First-principles data

Sb₂O(SO₄)₂ (P4₁2₁2) | r2SCAN meta-GGA | Cv (T = 50 K): 60 J/(mol K) | Cv (T = 100 K): 114 J/(mol K) | Cv (T = 200 K): 177 J/(mol K) | Cv (T = 298 K): 218 J/(mol K) | Cv (T = 600 K): 282 J/(mol K) | Cv (T = 1000 K): 307 J/(mol K)
Ba₃Fe₂SnO₉ (P3̄m1) | r²SCAN+U | Cv (T = 50 K): 56 J/(mol K) | Cv (T = 100 K): 154 J/(mol K) | Cv (T = 200 K): 273 J/(mol K) | Cv (T = 298 K): 320 J/(mol K) | Cv (T = 600 K): 358 J/(mol K) | Cv (T = 1000 K): 369 J/(mol K)